Simulation summary

r²SCAN gives Nb5Al2Sb (space group I4/mcm) a resistivity–mean free path product along the worst axis of 32.4 ×10⁻¹⁶ Ω m².
HSE06 predicts that alpha-disodium tetraborate has an a of 6.557 angstrom, a b-axis length of 8.688 angstrom, a unit-cell edge length c of 10.548 angstrom, an α of 93.25 °, a β angle of 94.42 ° and a unit cell angle ∠(a, b) of 90.79 °.
r2SCAN + SOC predicts that TlBaO2Br (space group Cmcm) has a SOC-induced valence-band spin splitting of 0.00 meV, an α (VB spin splitting) of 0.00 eV Å, a spin splitting of the conduction band of 0.00 meV and a coefficient α of the linear-in-k spin splitting in the conduction band of 0.00 eV Å.
PBEsol+DMFT gives V3Cu (space group Cmmm) (pressurized to 5 GPa) a computed band gap of 0.00 eV.
r2SCAN+rVV10 predicts that diammonium sulfate (space group Pnma) has a shortest N–H bond length of 1.02 angstrom and a shortest S–O bond length of 1.48 angstrom.
HSE06 gives arsenic dioxide (space group C2/c) a computed band gap of 3.52 eV.
r²SCAN predicts that CaPtInSn (space group Amm2) has a resistivity–mean free path product along the worst axis of 26.2 ×10⁻¹⁶ Ω m².
r²SCAN predicts that K4PaPu3O12 (space group I4/mmm) has a shortest Pa–O bond length of 2.03 angstrom, a shortest Pu–O bond length of 2.05 angstrom and a shortest K–O bond length of 3.03 angstrom.